Simulation summary

Within HSE06 hybrid DFT, HfZrMoIr in P4mm, #99 is found to have a cell volume of 71.13 Å³ and a number of atoms in the cell of 4.

Cd2Hg2SSe3 in P3m1, #156 was studied in HSE06 hybrid DFT, where its unit cell volume equals 226.8 Å³ and its number of formula units Z equals 1.

Within r2SCAN meta-GGA, ZrPdIn2 in P4/mmm is found to have a volume of the conventional unit cell (4 atoms) of 78.60 Å³.

Hf4Fe3Co in Pmmm, #47 was studied in DFT-LDA (remark: doubtful), where its cell volume V (Z = 1) equals 115.2 Å³.

Np2PH2Se in P-3m1, #164 was studied in r2SCAN meta-GGA, where its unit cell volume (6 atoms) equals 100.4 Å³ and its volume per atom equals 16.73 Å³.

Within r2SCAN meta-GGA, Cs2AuI in R-3m, #166 is found to have a cell volume V (hexagonal axes, Z = 3) of 643.8 Å³.

Within DFT-LDA, NbTiSb in P4/nmm, #129 is found to have a conventional cell volume (6 atoms) of 109.1 Å³.

Mg2GeO4 in I-42d, #122 was studied in r²SCAN+D3(BJ)-ATM, where its unit cell volume equals 335.3 Å³, its number of formula units Z equals 4 and its volume per atom equals 11.97 Å³.